ZnWO4 (zinc tungsten oxide) (P2/c), under uniaxial strain of +2% in the [001] direction; HSE06+BSE; lowest direct exciton binding energy: 0.465 eV; lowest dipole-allowed exciton energy: 3.996 eV; real part of the complex refractive index at 589 nm with excitonic effects: 2.360 [expt.: unstrained ZnWO4 (P2/c): refractive index 2.2]
c-sodium tetraselenophosphate, hole carriers; HSE06+SOC; max. power factor/τ (T = 300 K): 7.1 ×10¹⁰ W/(m K² s); max. power factor/τ (T = 600 K): 22 ×10¹⁰ W/(m K² s); max. power factor/τ (T = 900 K): 41 ×10¹⁰ W/(m K² s)
Au1 Pd2 Pt1 (P4/mmm); r2SCAN+SOC; average DOS within approximately ±0.2 eV of the Fermi level: 1.270 states/eV per atom; mean Fermi velocity ⟨vF⟩: 2.729 10⁵ m/s
Ca1 Ge2 Ir1 Ru1 (I-4m2); PBEsol; minimum optical phonon frequency ω_min at the Γ point (imaginary modes negative): 122.8 cm^-1